Within GGA-PBEsol, YFeSi2 (C2/m) is found to have a unit cell volume (8 atoms) of 127.2 Å³ and a volume per atom of 15.90 Å³. Within PBE+D3(BJ), elemental selenium (R-3) is found to have a unit cell volume (hexagonal axes) of 446.3 Å³ and a number of atoms in the cell of 18. beta-Ag8SnSe6 was studied in PBE+D3 (remark: it relaxed far from the starting structure), where its unit cell volume equals 668.7 Å³, its number of formula units Z equals 2 and its volume per atom equals 22.29 Å³. calcium zirconium trioxide (Amm2) was studied in SevenNet-l3i5 (machine-learned potential), where its unit cell volume (Z = 2) equals 147.3 Å³. C2H7ClN4O5 (P21/c) was studied in PET-OMat-S+D3(BJ) (machine-learned potential), where its unit cell volume (Z = 4) equals 722.5 Å³. CaRu2GeN (Cmcm) was studied in r²SCAN, where its unit cell volume (Z = 4) equals 308.6 Å³. Within rev-vdW-DF2, Pb2Si4C5Ge (P3m1) is found to have a unit cell volume (12 atoms) of 174.5 Å³. Within r²SCAN, YMg2 (Fd-3m) is found to have a unit cell volume (24 atoms) of 624.5 Å³. Within r²SCAN+U, NiPt3O6 (Pbam) is found to have a unit cell volume (20 atoms) of 222.8 Å³ and a volume per atom of 11.14 Å³. Within SevenNet-0 (machine-learned potential), RbErS2 (R-3m) is found to have a unit cell volume (hexagonal axes, Z = 3) of 327.0 Å³. In2GaAs3 (I-4m2) was studied in PET-OMat-S (machine-learned potential), where its unit cell volume equals 331.9 Å³ and its number of formula units Z equals 2. Rb2FeF4 (I4/mmm) was studied in r²SCAN, where its unit cell volume (14 atoms) equals 242.3 Å³. Ge2S3F2 (P2) was studied in r²SCAN+rVV10, where its unit cell volume (Z = 10) equals 1461 Å³ and its volume per atom equals 20.87 Å³. Within GGA-PBEsol, TiPd2Sn (I4/mmm) is found to have a unit cell volume (8 atoms) of 129.3 Å³. Within SevenNet-l3i5 (machine-learned potential), ordered Sr0.5Ca0.5Se2 (P4/mmm) is found to have a unit cell volume (6 atoms) of 172.6 Å³. Within r²SCAN+D4, GaNbCl6 (R-3) is found to have a unit cell volume (hexagonal axes) of 633.1 Å³ and a number of formula units Z of 3. Rb2CaH4 (I4/mmm) was studied in r²SCAN+rVV10, where its unit cell volume (14 atoms) equals 290.9 Å³. TiCo2Be (Fm-3m) was studied in r²SCAN, where its unit cell volume (Z = 4) equals 170.2 Å³. Within SG4, disilicon carbide (I-4m2) is found to have a unit cell volume of 152.4 Å³ and a number of formula units Z of 4. Mg2SbP3 (Cmc21) was studied in GGA-PBEsol, where its unit cell volume equals 594.7 Å³, its number of formula units Z equals 4 and its volume per atom equals 24.78 Å³. Within r²SCAN+rVV10, molybdenum(IV) telluride (R-3m) is found to have a unit cell volume (hexagonal axes, 18 atoms) of 468.0 Å³. Within r²SCAN+rVV10, Ni3CoSe8 (C2/m) is found to have a unit cell volume (24 atoms) of 433.9 Å³ and a volume per atom of 18.08 Å³. Zr4InN2 (Cmcm) was studied in r²SCAN, where its unit cell volume (Z = 4) equals 463.7 Å³. Within r²SCAN, Li3NdAs2 (P-3m1) is found to have a unit cell volume (Z = 1) of 111.3 Å³.